First-principles data

* CaC2-type BaO2, +2.4% shear strain between [001] and [110]: HSE06+BSE binding energy of the first direct exciton 0.908 eV, refractive index n at 589 nm with electron-hole interaction 1.913 [measured: unstrained BaO2 (I4/mmm): refractive index = 1.85 (at 589 nm, greatest principal value)]
* Sr3Cu2Sn4 [C2/m]: r2SCAN meta-GGA Sr 4d contribution to N(E_F) in states per eV per Sr atom 0.47, Cu 3d contribution to N(E_F) in states per eV per Cu atom 0.14, Sn 5s contribution to N(E_F) in states per eV per Sn atom 0.019, Sn 5p contribution to N(E_F) in states per eV per Sn atom 0.52
* triclinic Sr2AgCuF8 [P-1, no. 2]: r²SCAN+U ΔE_hull 33 meV atom⁻¹, crystal density 4.58 g/cc
* triclinic Zn4SnGeSi2As8 [P1, no. 1]: PET-OMat-S (machine-learned potential) ΔH_f -0.13 eV per atom